Calculated properties

## ScZrFeSi₂ [C2/m, monoclinic]
r²SCAN results
elastic constant (C44): 94.3 GPa
elastic constant (C55): 80.5 GPa
elastic constant (C66): 103 GPa
elastic constant (C15): -9.4 GPa
elastic constant (C25): -0.7 GPa
elastic constant (C35): 1.1 GPa

## Ir₂CoGa [Fm3̄m, cubic]
r²SCAN results
states at the Fermi level: 1.08 per eV per atom

## Rb₃NbSe₂Te₂ [Fmm2, orthorhombic]
PET-OMat-S (machine-learned potential) results
formation energy: -0.97 eV per atom

## K₂AuAt [P2₁/m, monoclinic]
r2SCAN+rVV10 results
energy above hull: 45 meV/atom
density: 5.32 g/cm³
formation energy with spin-orbit coupling: -0.758 eV/atom

## amorphous Sb28Ge19Te32Se21
r2SCAN+rVV10 results
remark: a learned potential made the glass
harmonic heat capacity (500 K): 0.234 J/(g K)
harmonic heat capacity (600 K): 0.235 J/(g K)

## Cu2GeSiAs4 [I-4]
HSE results
computed band gap: 0.00 eV

## Sc3Se4 [Cmmm]
isotropic Eliashberg theory in r2SCAN results
superconducting temperature by isotropic Eliashberg theory in r2SCAN, with any correction for spin-orbit coupling: 0.0 K

## FeC₆N₆H₄ [P2₁/c, monoclinic], 57Fe nuclear gamma resonance (NGR) spectrum
r2SCAN+rVV10 results
isomer shift against α-iron (Fe): -0.25 mm/s
quadrupole splitting (Fe): 0.22 mm/s
field gradient Vzz (Fe): 1.15 ×10²¹ V/m²
field gradient's asymmetry (Fe): 0.99